{"formula": "CsRbNa₄Cu₂S₄", "sg": "Cmmm", "xc": "BEEF-vdW", "remark": "doubtful: the cell and its end members may not have kept one structure", "energy of mixing from CsNa2CuS2 and RbNa2CuS2 in the I4/mmm structure [meV/atom]": 0.818}